monoclinic HOScSe (P2<sub>1</sub>/m) was studied in r2SCAN meta-GGA, where its cell volume (Z = 2) equals 114.8 Å³.
trigonal Al<sub>2</sub>BiGa<sub>2</sub>P<sub>3</sub> (P3m1) was studied in GFN1-xTB (tight binding), where its cell volume equals 200.4 Å³ and its number of formula units Z equals 1.
orthorhombic B<sub>4</sub>ClF<sub>3</sub>Se<sub>4</sub> (Amm2) was studied in r²SCAN+D4, where its cell volume (Z = 2) equals 529.5 Å³ and its volume per atom equals 22.06 Å³.
Within revTPSS, Cs2AgAsBr6 (Fm-3m) is found to have a cell volume of 1317 Å³ and a number of formula units Z of 4.
Within DFT (PBEsol), tetragonal BaLa<sub>2</sub>Mg<sub>3</sub> (P4/mmm) is found to have a cell volume of 195.8 Å³ and a number of formula units Z of 1.
Within PET-OMAD-S+D3(BJ) (machine-learned potential), tetragonal Al<sub>2</sub>HgS<sub>4</sub> (P-42m) is found to have a cell volume of 148.0 Å³ and a number of atoms in the cell of 7.
Within r²SCAN+rVV10, triclinic C<sub>12</sub>H<sub>11</sub>BNF<sub>3</sub> (P1) is found to have a cell volume (28 atoms) of 270.8 Å³.
Within DFT (PBEsol), orthorhombic InY<sub>2</sub>Zn (Imm2) is found to have a cell volume of 189.8 Å³ and a number of atoms in the cell of 8.
Within DFT (PBEsol), monoclinic Bi<sub>3</sub>La<sub>6</sub>PTe<sub>2</sub> (C2/m) is found to have a cell volume (Z = 2) of 788.8 Å³.
orthorhombic magnesium orthovanadate (Cmce) was studied in r2SCAN meta-GGA, where its cell volume (52 atoms) equals 572.0 Å³ and its volume per atom equals 11.00 Å³.
Within DFT (PBE), tetragonal LaNaO<sub>6</sub>Ru<sub>2</sub> (P4/mmm) is found to have a cell volume (Z = 1) of 121.9 Å³.
Within r2SCAN meta-GGA, Ac4InTe3 (Cmmm) is found to have a cell volume (Z = 2) of 622.7 Å³ and a volume per atom of 38.92 Å³.
monoclinic Cs<sub>2</sub>I<sub>6</sub>KV (C2/m) was studied in r²SCAN+U+rVV10, where its cell volume equals 875.0 Å³ and its number of atoms in the cell equals 20.
Within r²SCAN+rVV10, YSeI (Pmmn) is found to have a cell volume of 210.7 Å³ and a number of atoms in the cell of 6.
Within MS-PBEl, rhombohedral NSc<sub>2</sub>Y (R-3m) is found to have a cell volume (hexagonal axes, Z = 3) of 242.1 Å³.
monoclinic bismuth sulphide (C2/m) was studied in r²SCAN+rVV10, where its cell volume equals 261.7 Å³ and its number of atoms in the cell equals 10.
Within DFT (PBEsol), monoclinic Al<sub>3</sub>GaIn<sub>6</sub>P<sub>10</sub> (Pm) is found to have a cell volume of 465.9 Å³ and a number of formula units Z of 1.
rhombohedral Al<sub>2</sub>Cd<sub>3</sub>Se<sub>6</sub> (R3) was studied in HSE06 hybrid DFT, where its cell volume (hexagonal axes, Z = 3) equals 921.7 Å³.
monoclinic Cd<sub>4</sub>Ge<sub>3</sub>La<sub>4</sub>Si (C2) was studied in PET-MAD-S 1.6 (machine-learned potential), where its cell volume equals 615.0 Å³ and its number of formula units Z equals 2.
Within DFT (PBEsol), rhombohedral AuCuSn<sub>6</sub> (R-3) is found to have a cell volume (hexagonal axes) of 572.8 Å³ and a number of formula units Z of 3.
Within r²SCAN+rVV10, triclinic O<sub>5</sub>RuV (P-1) is found to have a cell volume of 287.8 Å³ and a number of formula units Z of 4.
RbBa2La18Cu32Au6 (R-3m) was studied in r2SCAN meta-GGA, where its cell volume (hexagonal axes) equals 4103 Å³ and its number of atoms in the cell equals 177.
Within r2SCAN meta-GGA, orthorhombic GeO<sub>4</sub>Sn (Cmmm) is found to have a cell volume of 128.0 Å³ and a number of formula units Z of 2.
Mg(HF)2(BF4)2 (P21/c) was studied in r²SCAN+rVV10, where its cell volume equals 309.6 Å³ and its number of formula units Z equals 2.